| crystal | space group | system | theory | remark | result |
|---|---|---|---|---|---|
| alpha-quartz SiO₂ | P3₂21, trigonal | defect pair of a B substitutional on Si and a B substitutional on Si | HSE06 | the host may rearrange around B_Si–B_Si(0) | binding energy (EF at the VBM, isolated defects minus complex) 1.48 eV; binding energy (neutral pair from neutral constituents, isolated defects minus complex) 2.01 eV |
| zinc-blende SiGe | - | defect pair of a Sn substitutional on Ge and a Sb substitutional on Si, long-range-ordered alloy | HSE06 | Sn_Ge(0) can rearrange into a lower defect | binding energy (EF at the VBM, isolated defects minus complex) 0.01 eV; binding energy (EF at midgap, isolated defects minus complex) 0.01 eV; binding energy (EF at the CBM, isolated defects minus complex) 0.01 eV; binding energy (neutral pair from neutral constituents, isolated defects minus complex) 0.01 eV |
| β-Si3N4 | P63/m | vacancy of Si next to interstitial O | HSE06 | v_Si–O_i(+2) can rearrange into a lower defect; v_Si–O_i can rearrange into a lower defect; v_Si can rearrange into a lower defect | binding energy ((Va(Si)-Oᵢ)⁺² formed from Va(Si)⁰ + Oᵢ⁺¹ + h⁺, isolated defects minus complex) 4.33 eV |
| wurtzite GaN | P63mc | C on Ga's site next to Li on Ga's site | HSE06 | the host may rearrange around C_Ga–Li_Ga(+2) | binding energy ((C(Ga)-Li(Ga))⁺² formed from C(Ga)⁺² + Li(Ga)⁰, isolated defects minus complex) 1.59 eV |
| monoclinic HfO2 | P21/c | C on O's site next to C on O's site | r²SCAN | a level of C_O–C_O may be missing | binding energy ((C(O)-C(O))⁺² formed from C(O)⁺¹ + C(O)⁺¹, isolated defects minus complex) 6.25 eV; binding energy ((C(O)-C(O))⁺¹ formed from C(O)⁰ + C(O)⁺¹, isolated defects minus complex) 5.80 eV; binding energy ((C(O)-C(O))⁰ formed from C(O)⁻¹ + C(O)⁺¹, isolated defects minus complex) 4.79 eV; binding energy ((C(O)-C(O))⁻¹ formed from C(O)⁻² + C(O)⁺¹, isolated defects minus complex) 3.75 eV; binding energy ((C(O)-C(O))⁻² formed from C(O)⁻¹ + C(O)⁻¹, isolated defects minus complex) 2.28 eV; binding energy ((C(O)-C(O))⁻⁴ formed from C(O)⁻² + C(O)⁻², isolated defects minus complex) -1.06 eV |
| 3C-SiC | F-43m | B on C's site next to O on C's site | r²SCAN | - | binding energy ((B(C)-O(C))⁺¹ formed from B(C)⁻¹ + O(C)⁺², isolated defects minus complex) 1.05 eV |
| A-type La₂O₃ | - | oxygen divacancy | PBE0 | - | binding energy ((Va(O)-Va(O))⁺³ formed from Va(O)⁺¹ + Va(O)⁺², isolated defects minus complex) -0.27 eV; binding energy ((Va(O)-Va(O))⁺² formed from Va(O)⁺¹ + Va(O)⁺¹, isolated defects minus complex) -0.25 eV; binding energy ((Va(O)-Va(O))⁺¹ formed from Va(O)⁰ + Va(O)⁺¹, isolated defects minus complex) -0.02 eV; binding energy ((Va(O)-Va(O))⁰ formed from Va(O)⁰ + Va(O)⁰, isolated defects minus complex) -0.37 eV |
| InGaZnO₄ | P2/m, monoclinic | defect pair of H at an interstitial site and a N substitutional on O, long-range-ordered alloy | PBE0 | N_O–H_i(+5) may not be converged; N_O(+4) may not be converged | binding energy ((N(O)-Hᵢ)⁺⁵ formed from N(O)⁺⁴ + Hᵢ⁺¹, isolated defects minus complex) -1.48 eV |
| monoclinic Ga₂O₃ | - | defect pair of a vacant O site and an Al substitutional on Ga | HSE06 | - | binding energy ((Al(Ga)-Va(O))⁰ formed from Al(Ga)⁰ + Va(O)⁰, isolated defects minus complex) -0.13 eV |
| alpha-Al₂O₃ | - | defect pair of H at an interstitial site and a vacant Al site | r²SCAN | the host may rearrange around v_Al–H_i(-4); v_Al–H_i(-4) may not be converged; v_Al can rearrange into a lower defect | binding energy ((Va(Al)-Hᵢ)⁻⁴ formed from Va(Al)⁻³ + Hᵢ⁻¹, isolated defects minus complex) -0.74 eV |
| monoclinic ZrO₂ | P2₁/c, monoclinic | defect pair of a Ti substitutional on Zr and a Mg substitutional on Zr | HSE06 | the host may rearrange around Mg_Zr–Ti_Zr(+1); the host may rearrange around Mg_Zr(+1) | binding energy ((Mg(Zr)-Ti(Zr))⁺¹ formed from Mg(Zr)⁺¹ + Ti(Zr)⁰, isolated defects minus complex) -0.09 eV |
| Si-I | - | defect pair of Co at an interstitial site and substitutional Sn | HSE06 | - | binding energy (EF at the VBM, isolated defects minus complex) 0.01 eV; binding energy (EF at midgap, isolated defects minus complex) 0.01 eV; binding energy (EF at the CBM, isolated defects minus complex) -0.04 eV; binding energy (neutral pair from neutral constituents, isolated defects minus complex) -0.04 eV |
| sinoite (Si₂N₂O) | - | defect pair of a vacant N site and a C substitutional on N | HSE06 | C_N–v_N can rearrange into a lower defect; v_N(+3) can rearrange into a lower defect; v_N can rearrange into a lower defect | binding energy (EF at the VBM, isolated defects minus complex) 0.11 eV |
| 2H-AlN | - | defect pair of a Li substitutional on Al and a Li substitutional on Al | HSE06 | the host may rearrange around Li_Al–Li_Al(0); Li_Al–Li_Al can rearrange into a lower defect | binding energy (EF at the VBM, isolated defects minus complex) 0.06 eV; binding energy (neutral pair from neutral constituents, isolated defects minus complex) 1.01 eV |
| zinc-blende GaAs | F4̄3m, cubic | defect pair of a Si substitutional on Ga and a Si substitutional on As | HSE06 | - | binding energy (EF at the VBM, isolated defects minus complex) 0.61 eV; binding energy (EF at midgap, isolated defects minus complex) 0.61 eV; binding energy (EF at the CBM, isolated defects minus complex) 0.61 eV; binding energy (neutral pair from neutral constituents, isolated defects minus complex) 1.96 eV |
| zinc-blende BN | - | defect pair of H at an interstitial site and an O substitutional on N | PBE0 | - | binding energy ((O(N)-Hᵢ)⁺² formed from O(N)⁺¹ + Hᵢ⁺¹, isolated defects minus complex) -0.64 eV; binding energy ((O(N)-Hᵢ)⁰ formed from O(N)⁺¹ + Hᵢ⁻¹, isolated defects minus complex) 2.31 eV |
| HfZrO₄ | Pc, monoclinic | defect pair of a La substitutional on Hf and an Al substitutional on Zr, long-range-ordered alloy | HSE06 | the host may rearrange around Al_Zr–La_Hf(+1); the host may rearrange around La_Hf(+1) | binding energy ((Al(Zr)-La(Hf))⁺¹ formed from Al(Zr)⁰ + La(Hf)⁺¹, isolated defects minus complex) 1.42 eV |